Computed values

InSb2Te4 (R-3m), (0001) surface, ending in Te over Sb | r2SCAN+rVV10 | work of cleavage 21.8 meV Å⁻² | direction-averaged surface stress (tensile positive) 0.2 N/m